Computed values

* spinel ZnCr2Se4: HSE06+D3 (remark: D3 may have made this false) m_spin(Cr) 2.94 Bohr magnetons; vs lab value: ordered moment = 3 μB (for Cr, 4.2 K)